With r2SCAN+rVV10, we obtain for the cubic YH2 (110)/orthorhombic Sb2S3 (101) interface a d_min (film–substrate) of 2.68 Å and a dipole-induced potential shift at the interface of -2.92 eV. With r2SCAN+rVV10, we obtain for the orthorhombic NiSi (111)/monoclinic Al2Ge2O7 (100) interface a d_min (film–substrate) of 1.63 Å and a dipole-induced potential shift at the interface of -1.65 eV. Calculations on the full-Heusler Co2MnGe (100)/cubic AlP (100) interface, coincidence cell 2 with r2SCAN+rVV10 yield a d_min (film–substrate) of 2.23 Å and a dipole-induced potential shift at the interface of 0.374 eV. Calculations on the trigonal Ti6O (10-11)/orthorhombic TlF (100) interface with r2SCAN+rVV10 yield a d_min (film–substrate) of 1.84 Å and a dipole-induced potential shift at the interface of -0.03 eV. Calculations on the tetragonal Zr5Te4 (110)/orthorhombic perovskite NaMgF3 (101) interface with r2SCAN+rVV10 yield a d_min (film–substrate) of 2.33 Å and a dipole-induced potential shift at the interface of 1.92 eV. Calculations on the cubic MgPd (110)/cubic SiGe (110) interface with r2SCAN+rVV10 yield a d_min (film–substrate) of 2.40 Å and a dipole-induced potential shift at the interface of -0.83 eV. With r2SCAN+rVV10, we obtain for the orthorhombic Cu3Ge (100)/m-LaVO4 (011) interface a d_min (film–substrate) of 2.11 Å and a dipole-induced potential shift at the interface of 0.81 eV. With r2SCAN+rVV10, we obtain for the face-centered cubic Al (110)/triclinic Te3SeO8 (001) interface a d_min (film–substrate) of 1.78 Å and a dipole-induced potential shift at the interface of 0.687 eV. Calculations on the H-phase Ti2AlN (0001)/monoclinic Zn2V2O7 (021) interface with r2SCAN+rVV10 yield a d_min (film–substrate) of 2.00 Å and a dipole-induced potential shift at the interface of -0.727 eV. Calculations on P3221 SiO2(10-10) on Pbca HfO2(010) with r2SCAN+rVV10 yield a d_min (film–substrate) of 1.64 Å. Calculations on P-6m2 WN(0001) on I41/amd SrCu2O2(100) with r2SCAN+rVV10 yield a d_min (film–substrate) of 1.83 Å and a dipole-induced potential shift at the interface of 1.84 eV. Calculations on the mullite-type Bi2Al4O9 (100)/orthorhombic Bi2SiO5 (100) interface, coincidence cell 2 with r2SCAN+rVV10 yield a d_min (film–substrate) of 1.81 Å and a dipole-induced potential shift at the interface of -1.50 eV.